{"formula": "CoCuGa2", "sg": "P4/mmm, no. 123", "xc": "r²SCAN", "reflectance (450 nm) [%]": 48, "reflectance (550 nm) [%]": 52, "reflectance (633 nm) [%]": 50, "reflectance (650 nm) [%]": 50}
{"formula": "TaIrZn2", "sg": "Pmmn, no. 59", "xc": "r²SCAN", "reflectance (450 nm) [%]": 45, "reflectance (550 nm) [%]": 53, "reflectance (633 nm) [%]": 55, "reflectance (650 nm) [%]": 55}
{"formula": "SrTa3Se6", "sg": "P63/mcm, no. 193", "xc": "r2SCAN+rVV10", "reflectance (450 nm) [%]": 34, "reflectance (550 nm) [%]": 34, "reflectance (633 nm) [%]": 33, "reflectance (650 nm) [%]": 33}
{"formula": "SrMgSb2", "sg": "I4/mmm, no. 139", "xc": "r2SCAN+rVV10", "reflectance (450 nm) [%]": 34, "reflectance (550 nm) [%]": 23, "reflectance (633 nm) [%]": 21, "reflectance (650 nm) [%]": 22}
{"formula": "Y2Pt5Cu2Au", "sg": "P4/mbm, no. 127", "xc": "r²SCAN", "reflectance (450 nm) [%]": 56, "reflectance (550 nm) [%]": 57, "reflectance (633 nm) [%]": 59, "reflectance (650 nm) [%]": 60}
{"formula": "MnNi4Ir", "sg": "Cmmm, no. 65", "xc": "r²SCAN", "reflectance (450 nm) [%]": 62, "reflectance (550 nm) [%]": 66, "reflectance (633 nm) [%]": 65, "reflectance (650 nm) [%]": 65}
{"formula": "Ta4Nb2W5", "sg": "P-1, no. 2", "xc": "r²SCAN", "reflectance (450 nm) [%]": 52, "reflectance (550 nm) [%]": 54, "reflectance (633 nm) [%]": 57, "reflectance (650 nm) [%]": 58}
{"formula": "CaPt2Zn3", "sg": "P6/mmm, no. 191", "xc": "r²SCAN", "reflectance (450 nm) [%]": 45, "reflectance (550 nm) [%]": 60, "reflectance (633 nm) [%]": 75, "reflectance (650 nm) [%]": 75}